* CdCoSnSe4 in I-4: r²SCAN (remark: not the ground state) cell volume 381.9 Å³, number of atoms in the cell 14
* AlHfNZr2 in #63: HSE06 cell volume 342.6 Å³, number of formula units Z 4, volume per atom 17.13 Å³
* Co2Pt3 in #139: r²SCAN volume of the conventional unit cell 137.5 Å³, number of atoms in the cell 10
* Co2O10P3 in #2: r2SCAN+U unit cell volume 450.9 Å³, number of atoms in the cell 30, volume per atom 15.03 Å³
* CHfMo5N5 in #156: PET-OMAD-S (machine-learned potential) cell volume V (12 atoms) 121.8 Å³, volume per atom 10.15 Å³
* Ag32OsO2(N2SO2)7N2 in P1: r2SCANh volume of the unit cell 1096 Å³, number of formula units Z 1
* BLi2O3Rb in #155: r²SCAN unit cell volume (hexagonal axes, Z = 3) 312.1 Å³
* Li7Sn2 in #65: PBE volume of the conventional unit cell (36 atoms) 640.3 Å³
* HgS2Sn in #2: r²SCAN conventional cell volume (8 atoms) 193.5 Å³
* AgCuNiSn in #216: LDA unit cell volume 231.9 Å³, number of atoms in the cell 16, volume per atom 14.49 Å³
* PaAsSe in I4/mmm: r²SCAN cell volume V (12 atoms) 271.2 Å³
* Ba4Mn8O27Sr5Ti in #160: r2SCAN+U cell volume (hexagonal axes) 1760 Å³, number of formula units Z 3